DFT results

compound	symmetry	case	theory	result
WCo	R-3m	(10-10) surface, 5.4 Å film	PBEsol+DMFT	Sommerfeld coefficient γ 15.060 mJ/(mol K²)
Rb3NaCd2F9	P-3m1	-	r²SCAN	E_hull 0.0 meV atom⁻¹; cohesive energy per atom 3.51 eV/atom; N(EF) 0.21 per eV per atom; unenhanced Sommerfeld coefficient γ 7.3 mJ/(mol K²); ρ_calc 4.50 g/cm^3
RhPtCu6	P4/mmm	-	r²SCAN	E_hull 31 meV atom⁻¹; cohesive energy per atom 4.37 eV/atom; N(EF) 0.66 per eV per atom; unenhanced Sommerfeld coefficient γ 12.56 mJ/(mol K²); ρ_calc 11.45 g/cm^3; DFT+SOC formation energy -0.050 eV/atom
Cu2Co2PtNi	P4/mmm	-1% (001) biaxial strain	PBEsol+DMFT	Sommerfeld coefficient γ 120.54 mJ/(mol K²)